{"compound": "Ba₂NI", "space_group": "R3̄m", "method": "r²SCAN+rVV10", "theoretical density [g cm⁻³]": 5.52, "E_coh [eV per atom]": 3.99}
{"compound": "Mn₇Zr₂S₁₁", "space_group": "C2/m", "method": "r²SCAN+rVV10", "theoretical density [g cm⁻³]": 4.03, "decomposition energy ΔEd (compound minus competing phases) [meV atom⁻¹]": 51, "E_coh [eV per atom]": 4.76}
{"compound": "Ar₂KVF₆", "space_group": "Fm3̄m", "system": "spin-unpolarized", "method": "DFT-r2SCAN", "theoretical density [g cm⁻³]": 2.56, "E_coh [eV per atom]": 3.54}
{"compound": "CsAlF₃", "space_group": "Fm3̄m", "method": "DFT-r2SCAN", "theoretical density [g cm⁻³]": 4.09, "decomposition energy ΔEd (compound minus competing phases) [meV atom⁻¹]": 310, "E_coh [eV per atom]": 4.41}
{"compound": "BaGa2Se4", "space_group": "Cccm", "method": "r²SCAN+rVV10", "theoretical density [g cm⁻³]": 4.91, "decomposition energy ΔEd (compound minus competing phases) [meV atom⁻¹]": -29, "E_coh [eV per atom]": 4.00, "lab value": "density = 4.78 g/cm³ (SrAl2Se4 type, directly measured density)"}
{"compound": "indium nitride (InN)", "space_group": "F4̄3m", "method": "r²SCAN+rVV10", "theoretical density [g cm⁻³]": 6.91, "decomposition energy ΔEd (compound minus competing phases) [meV atom⁻¹]": 13, "E_coh [eV per atom]": 3.86, "DOS at the Fermi level [per eV per atom]": 0.00, "lab value": "density = 6.97 g/cm³ (cubic, X-ray); InN (wurtzite, P63mc): cohesive energy = 3.98 eV per atom"}
{"compound": "SrMn₂As₂", "space_group": "I4/mmm", "method": "DFT-r2SCAN", "theoretical density [g cm⁻³]": 5.29, "E_coh [eV per atom]": 3.72}
{"compound": "Tb₂NH₃", "space_group": "Pn3̄m", "method": "DFT-PBE", "theoretical density [g cm⁻³]": 7.29, "decomposition energy ΔEd (compound minus competing phases) [meV atom⁻¹]": 151, "DOS at the Fermi level [per eV per atom]": 0.02}
{"compound": "Cs₂PtP₂", "space_group": "Cmcm", "method": "DFT-PBE", "theoretical density [g cm⁻³]": 5.23, "decomposition energy ΔEd (compound minus competing phases) [meV atom⁻¹]": -133, "E_coh [eV per atom]": 3.35}
{"compound": "LiBe₂AlF₈", "space_group": "C2/m", "method": "DFT-r2SCAN", "theoretical density [g cm⁻³]": 2.61, "decomposition energy ΔEd (compound minus competing phases) [meV atom⁻¹]": 52, "E_coh [eV per atom]": 5.18}
{"compound": "schreibersite (triiron phosphide)", "method": "DFT-r2SCAN", "theoretical density [g cm⁻³]": 7.25, "decomposition energy ΔEd (compound minus competing phases) [meV atom⁻¹]": -25, "E_coh [eV per atom]": 4.61, "DOS at the Fermi level [per eV per atom]": 0.48, "lab value": "density = 7.21 g/cm³ (X-ray)"}
{"compound": "PbFCl-type lanthanum oxychloride", "method": "DFT-PBE", "theoretical density [g cm⁻³]": 5.29, "decomposition energy ΔEd (compound minus competing phases) [meV atom⁻¹]": -179, "E_coh [eV per atom]": 6.10, "lab value": "density = 5.41 g/cm³ (PbFCl type, X-ray density from lattice constants, X-ray diffraction)"}
{"compound": "BaLu₂NiO₅", "space_group": "Immm", "method": "DFT-PBE", "theoretical density [g cm⁻³]": 8.61, "decomposition energy ΔEd (compound minus competing phases) [meV atom⁻¹]": 107, "E_coh [eV per atom]": 6.05}
{"compound": "ilmenite-type cadmium titanate", "method": "r²SCAN+rVV10", "theoretical density [g cm⁻³]": 5.91, "decomposition energy ΔEd (compound minus competing phases) [meV atom⁻¹]": -31, "E_coh [eV per atom]": 5.56, "lab value": "density = 5.8 g/cm³ (ilmenite)"}
{"compound": "Mn₁₅CrO₂₄", "space_group": "R3̄", "method": "r²SCAN+U", "theoretical density [g cm⁻³]": 4.95, "decomposition energy ΔEd (compound minus competing phases) [meV atom⁻¹]": 2}
{"compound": "Cs₃OF", "space_group": "R3̄", "method": "DFT-r2SCAN", "theoretical density [g cm⁻³]": 4.54, "E_coh [eV per atom]": 2.94}